Calculated properties

Sm6MoO12 [R-3] was studied in r2SCAN+rVV10 (remark: 4f moments left out), where its net magnetic moment equals 0.00 μB per formula unit.